Calculated properties

Formula	Symmetry	Functional	Result
Ga2IrLa2	#12	r2SCAN	shear modulus μ 20.9 GPa; Young modulus 57.0 GPa; Poisson's ratio (μ) 0.36; D_calc 8.13 g/cc; bulk modulus of elasticity 67.6 GPa; universal anisotropy factor AU 1.4
Sc4Pt7Ge6	Im-3m	r2SCAN	shear modulus μ 56 GPa; Young modulus 151 GPa
In2CdGeAs4	#82	r2SCAN+rVV10	shear modulus μ 29 GPa; Young modulus 75 GPa
Sc5N7	P4/mmm	r2SCAN	shear modulus μ 55 GPa; Young modulus 144 GPa
C15 Laves phase Pd2Ba	-	r2SCAN	shear modulus μ 26.3 GPa; Young modulus 71.3 GPa; Poisson's ratio (μ) 0.35; D_calc 9.04 g/cc; bulk modulus of elasticity 81.7 GPa; universal anisotropy factor AU 0.71
AgSb2Te4	#166	r2SCAN+rVV10	shear modulus μ 15.5 GPa; Young modulus 40.9 GPa; Poisson's ratio (μ) 0.32; D_calc 6.84 g/cc; bulk modulus of elasticity 35.4 GPa; universal anisotropy factor AU 0.80
MnMg3Te4	#115	r2SCAN	shear modulus μ 13 GPa; Young modulus 36 GPa
MnSi2P4	#8	r2SCAN	shear modulus μ 92 GPa; Young modulus 217 GPa
Zr3ScF15	#167	r2SCAN	shear modulus μ 54.0 GPa; Young modulus 138 GPa; Poisson's ratio (μ) 0.27; D_calc 4.29 g/cc; bulk modulus of elasticity 99.3 GPa; universal anisotropy factor AU 3.0
BiSnY2	#63	r2SCAN+rVV10	shear modulus μ 34.9 GPa; Young modulus 88.6 GPa; Poisson's ratio (μ) 0.27; D_calc 7.18 g/cc; bulk modulus of elasticity 64.0 GPa; universal anisotropy factor AU 1.9
Re2Mo6WC9	#187	r2SCAN	shear modulus μ 281.1 GPa; Young modulus 678 GPa
W2TiO6F3	#156	PBEsol	shear modulus μ 78 GPa; Young modulus 203 GPa
Rh5MgY4	#123	r2SCAN	shear modulus μ 46.0 GPa; Young modulus 122 GPa; Poisson's ratio (μ) 0.33; D_calc 7.85 g/cc; bulk modulus of elasticity 118 GPa; universal anisotropy factor AU 0.06
Ba2Sr6Pt	Fm-3m	r2SCAN	shear modulus μ 6.6 GPa; Young modulus 16.8 GPa; Poisson's ratio (μ) 0.27; D_calc 3.49 g/cc; bulk modulus of elasticity 12.1 GPa; universal anisotropy factor AU 1.4
GaCu2CaS4	#121	r2SCAN	shear modulus μ 26.5 GPa; Young modulus 70.1 GPa; Poisson's ratio (μ) 0.32; D_calc 4.03 g/cc; bulk modulus of elasticity 55.3 GPa
AlPtMg2	#194	r2SCAN	shear modulus μ 56 GPa; Young modulus 142 GPa
Ir5Ni	#8	r2SCAN	shear modulus μ 141 GPa; Young modulus 370 GPa; Poisson's ratio (μ) 0.32; D_calc 20.5 g/cc; bulk modulus of elasticity 335 GPa; universal anisotropy factor AU 0.48
Sn5InAu4	#71	r2SCAN	shear modulus μ 15.3 GPa; Young modulus 42.5 GPa; Poisson's ratio (μ) 0.39; D_calc 9.72 g/cc; bulk modulus of elasticity 65.3 GPa; universal anisotropy factor AU 1.1
MnLaSrO4	#107	r2SCAN+U	shear modulus μ 70.0 GPa; Young modulus 181 GPa; Poisson's ratio (μ) 0.30; D_calc 6.07 g/cc; bulk modulus of elasticity 147 GPa; universal anisotropy factor AU 0.51
AlTi4CN2	#194	r2SCAN	shear modulus μ 157 GPa; Young modulus 376 GPa; Poisson's ratio (μ) 0.19; D_calc 4.69 g/cc; bulk modulus of elasticity 205 GPa; universal anisotropy factor AU 0.03
Ir2Ba3O9	#194	r2SCAN	shear modulus μ 21 GPa; Young modulus 56 GPa
OsCl3 (osmium trichloride)	#193	r2SCAN+D3	shear modulus μ 10 GPa; Young modulus 27 GPa
AlMo2Nb	#91	r2SCAN	shear modulus μ 110 GPa; Young modulus 281 GPa
NiLa2As2	#194	r2SCAN	shear modulus μ 43.9 GPa; Young modulus 113 GPa; Poisson's ratio (μ) 0.29; D_calc 6.71 g/cc; bulk modulus of elasticity 87.5 GPa; universal anisotropy factor AU 0.17
SnCu2Te3	#44	r2SCAN	shear modulus μ 23 GPa; Young modulus 60 GPa
CsMgAlF6	Imma	r2SCAN+rVV10	shear modulus μ 45 GPa; Young modulus 110 GPa
WMoTeSe3	P3m1	r2SCAN+rVV10	shear modulus μ 35.3 GPa; Young modulus 85.2 GPa; Poisson's ratio (μ) 0.21; D_calc 8.18 g/cc; bulk modulus of elasticity 37.9 GPa; universal anisotropy factor AU 3.6
SrMgH4	Cmc21	r2SCAN	shear modulus μ 28.9 GPa; Young modulus 70.0 GPa; Poisson's ratio (μ) 0.21; D_calc 2.59 g/cc; bulk modulus of elasticity 39.1 GPa; universal anisotropy factor AU 0.80
ScMn2Ga5	I4/mmm	r2SCAN	shear modulus μ 64 GPa; Young modulus 155 GPa
GaMgSm	#189	r2SCAN	shear modulus μ 48.0 GPa; Young modulus 114 GPa; Poisson's ratio (μ) 0.19; D_calc 5.77 g/cc; bulk modulus of elasticity 61.7 GPa; universal anisotropy factor AU 0.32
Au3Cu4SrO12	#204	r2SCAN	shear modulus μ 84.0 GPa; Young modulus 219 GPa; Poisson's ratio (μ) 0.30; D_calc 8.87 g/cc; bulk modulus of elasticity 183 GPa; universal anisotropy factor AU 0.05
Zr2HfAs2	#127	r2SCAN	shear modulus μ 71.4 GPa; Young modulus 182 GPa; Poisson's ratio (μ) 0.28; D_calc 8.85 g/cc; bulk modulus of elasticity 137 GPa; universal anisotropy factor AU 0.44